Fe₃Sb₂O₄Br₄ (space group Cmce, no. 64) by r²SCAN+U+rVV10 => modulus of the Fe atomic spin moment with SO coupling 3.29 μ_B
TiTaO4 (space group Cmmm) by r²SCAN+U => modulus of the Ti atomic spin moment with SO coupling 0.69 μ_B